DFT results

DFT-HSE06 predicts that tetragonal Sr2Ca3Bi2O2 (space group #115) has a highest phonon frequency at q = 0 for the cell used in the calculation of 429.4 cm⁻¹ and a formation energy referenced to the P4/mmm phases of Sr5Bi2O2 and Ca5Bi2O2 of 9.824 meV/atom.

HSE06+D3(BJ) gives triclinic CdHg2S3 (space group #1) a highest phonon frequency at q = 0 for the cell used in the calculation of 352.9 cm⁻¹.

DFT-HSE06 gives monoclinic Ba3SrZn2As2Sb2 (space group #6) a highest phonon frequency at q = 0 for the cell used in the calculation of 252.9 cm⁻¹ and a formation energy referenced to the P21/m phases of Ba2ZnAsSb and Sr2ZnAsSb of 4.907 meV/atom.

DFT-r2SCAN gives CaBiF5 (space group C2/c) a highest phonon frequency at q = 0 for the cell used in the calculation of 434.6 cm⁻¹.